Calculated properties

The (001) surface of SrSiO3 in P-1 was studied in band alignment in G0W0 (on r2SCAN's bands), where its G0W0 ionization potential of the most stable surface equals 7.87 eV and its surface one-shot GW electron affinity at the most stable facet equals 0.25 eV.